Computed values

SnGe5Pb2 (space group R3m) | WC | heat of formation: 0.2 eV atom⁻¹
tetragonal ordered Mg0.25Zn0.75Te (space group I-42m, #121) | r2SCAN+rVV10 and r2SCAN | maximum longitudinal piezoelectric modulus e: 0.00 C/m2 | longitudinal d_max: 0.0 pC/N | max. shear d coefficient: 0.2 pC/N | absolute value of the hydrostatic piezoelectric modulus dh: 0.0 pC/N | maximum longitudinal piezoelectric voltage coefficient: 0.5 mV m/N | maximum k_t²: 0.0 %
monoclinic FeCr2Se4 (space group C2/m, #12), (110) surface plane, thickness t = 17.0 Å | GGA-PBEsol | workfunction: 4.8 eV
MgSn3Se4 (space group R-3m) | r2SCAN+rVV10 | closest Mg–Se contact distance: 2.80 Å | closest Sn–Se contact distance: 2.97 Å
C20H12FeN8Pd (space group P-1), (001) surface, ending in C2N2 over FePd, from the bulk band edges | HSE06 | surface electron affinity: 3.6 eV
triclinic LiAg2MnCl6 (space group P1, #1) | r2SCAN+U | me* (4° from [101]): 1.9 mₑ | me* (18° from [1−1−1]): 5.8 mₑ | me* (18° from [11−1]): 18 mₑ
Co3(AsO4)2 (space group P21/c) | HSE06 | computed direct band gap: 3.60 eV
PtBr2Cl2 (space group Cmmm) | r2SCAN+rVV10 | ΔE(VB1–VB2): 0.02 eV